Calculated properties

| compound | symmetry | method | result |
|---|---|---|---|
| TaNb5C6 | C2/m | r2SCAN | conventional cell volume (24 atoms) 269.5 Å³ |
| orthorhombic SrO2 | Immm | r2SCAN | conventional cell volume 91.25 Å³; number of atoms in the cell 6 |
| orthorhombic TaV5 | Cmmm | PBEsol | conventional cell volume (Z = 2) 165.4 Å³; volume per atom 13.78 Å³ |
| hexagonal Li3La3RuPd2 | P-62m | BEEF-vdW | conventional cell volume 202.3 Å³; number of formula units Z 1; volume per atom 22.48 Å³ |
| tetragonal Li7Lu2Ir3 | P4/mmm | r2SCAN | conventional cell volume 215.9 Å³; number of formula units Z 1 |
| tetragonal Pb2ZrTiO6 | P4/mmm | r2SCAN | conventional cell volume 133.7 Å³; number of atoms in the cell 10 |
| trigonal CTi2 | P-3m1 | PET-MAD-S 1.6 (machine-learned potential) | conventional cell volume (Z = 1) 39.69 Å³; volume per atom 13.23 Å³ |
| tetragonal K2PdBr4 | P4/mmm | optB86b-vdW | conventional cell volume 229.4 Å³; number of formula units Z 1 |
| La12MgSi5 | Immm | r2SCAN | conventional cell volume (Z = 2) 1123 Å³ |
| trigonal GaB2N2P | P3m1 | r2SCAN | conventional cell volume (Z = 1) 58.61 Å³ |
| tetragonal KAg2PSe4 | I-42m | PET-OMat-S+D3(BJ) (machine-learned potential) | conventional cell volume (16 atoms) 401.0 Å³; volume per atom 25.06 Å³ |
| Li3TaO4 | Pmn21 | r2SCAN | conventional cell volume (16 atoms) 179.8 Å³ |
| orthorhombic MgZnO2 | Pna21 | HSE06 | conventional cell volume (16 atoms) 189.9 Å³ |
| Hg8SeTe7 | P-4m2 | PET-OMat-S (machine-learned potential) | conventional cell volume 579.4 Å³; number of atoms in the cell 16 |
| tetragonal TaCuZn2 | P4/mmm | r2SCAN-L | conventional cell volume (4 atoms) 57.25 Å³ |
| triclinic CaIr4Sn2Sb10 | P1 | r2SCAN+rVV10 | conventional cell volume 405.8 Å³; number of atoms in the cell 17; volume per atom 23.87 Å³ |